In2 Ni8 P1 [P4/mmm]
functional: r2SCAN meta-GGA
energy above hull: 31 meV/atom
cohesive energy: 4.35 eV/atom
states at Fermi level: 0.52 per eV per atom
unenhanced Sommerfeld coefficient: 13.5 mJ/(mol K²)
density: 8.95 g/cm³

Ba3RuO5 [Pnnm]
functional: PET-OMat, harmonic, on a structure that the potential relaxed and DFT didn't
ratio of the lowest phonon gap's upper edge to its lower (1 if there is no gap) by a learned potential: 1.08
zero-point energy by a learned potential: 43.3 meV per atom
vibrational entropy at 298 K by a learned potential: 256.5 J/(mol K)

FeSi [Pm-3m]
functional: PBEsol+DMFT
electronic heat capacity coefficient γ: 1.964 mJ/(mol K²)
expt.: FeSi (cubic, P213): Sommerfeld coefficient 5.1 mJ/(mol K²) (linear term below 0.1 K, from defect-induced carriers)

non-crystalline cobalt-iron-hafnium (74 at.% Co, 15 at.% Fe and 11 at.% Hf)
functional: r2SCAN meta-GGA
remark: a learned potential made the glass
vibrational entropy at 300 K: 3.75 k_B per atom
zero-point energy: 34.6 meV/atom

D023 Cu3Zn [I4/mmm]
functional: r2SCAN meta-GGA
energy above hull: 0.0 meV/atom
cohesive energy: 3.37 eV/atom
states at Fermi level: 0.24 per eV per atom
unenhanced Sommerfeld coefficient: 2.24 mJ/(mol K²)
density: 8.93 g/cm³

Ni2 Ru1 W1 [I4/mmm]
functional: PBEsol+DMFT
electronic heat capacity coefficient γ: 10.976 mJ/(mol K²)

Ni2Al2Si [P-3m1]
functional: r2SCAN meta-GGA
energy above hull: 15 meV/atom
cohesive energy: 4.82 eV/atom
states at Fermi level: 0.24 per eV per atom
unenhanced Sommerfeld coefficient: 2.80 mJ/(mol K²)
density: 5.13 g/cm³

La3AlS6 [Cmc21]
functional: r2SCAN+rVV10
vibrational entropy (50 K): 31 J/(mol K)
vibrational entropy (100 K): 99 J/(mol K)
vibrational entropy (200 K): 220 J/(mol K)
vibrational entropy (298 K): 307 J/(mol K)
vibrational entropy (600 K): 472 J/(mol K)
vibrational entropy (1000 K): 598 J/(mol K)

S1 Se7 Ti2 V2 [P3m1]
functional: PBEsol+DMFT
electronic heat capacity coefficient γ: 35.27 mJ/(mol K²)

Mn1 Si2 Ti1 [Pbam]
functional: r2SCAN meta-GGA
energy above hull: 0.0 meV/atom
cohesive energy: 4.89 eV/atom
states at Fermi level: 0.31 per eV per atom
unenhanced Sommerfeld coefficient: 2.92 mJ/(mol K²)
density: 5.01 g/cm³

C1 Fe2 P1 Zr1 [Cmcm]
functional: r2SCAN meta-GGA
energy above hull: 53 meV/atom
cohesive energy: 5.78 eV/atom
states at Fermi level: 0.53 per eV per atom
unenhanced Sommerfeld coefficient: 6.20 mJ/(mol K²)
density: 6.74 g/cm³

Al3 Au7 Ca2 [P2/m]
functional: r2SCAN meta-GGA
energy above hull: 62 meV/atom
cohesive energy: 3.83 eV/atom
states at Fermi level: 0.37 per eV per atom
unenhanced Sommerfeld coefficient: 10.6 mJ/(mol K²)
density: 10.88 g/cm³
formation energy with spin-orbit coupling: -0.609 eV/atom

Ag2 Ba1 Ga1 [R-3m]
functional: r2SCAN meta-GGA
energy above hull: 67 meV/atom
cohesive energy: 2.92 eV/atom
states at Fermi level: 0.51 per eV per atom
unenhanced Sommerfeld coefficient: 4.80 mJ/(mol K²)
density: 6.61 g/cm³

NiCu3Al [R3m]
functional: PBEsol+DMFT
electronic heat capacity coefficient γ: 10.190 mJ/(mol K²)

As2 Ge1 K2 [Ibam]
functional: r2SCAN+rVV10
vibrational entropy (50 K): 31.0 J/(mol K)
vibrational entropy (100 K): 81.5 J/(mol K)
vibrational entropy (200 K): 153.5 J/(mol K)
vibrational entropy (298 K): 200.5 J/(mol K)
vibrational entropy (600 K): 285.5 J/(mol K)
vibrational entropy (1000 K): 349.0 J/(mol K)

K3 O4 Pd2 [Cmcm]
functional: r2SCAN meta-GGA
energy above hull: 0.0 meV/atom
cohesive energy: 3.62 eV/atom
states at Fermi level: 0.32 per eV per atom
unenhanced Sommerfeld coefficient: 6.84 mJ/(mol K²)
density: 4.12 g/cm³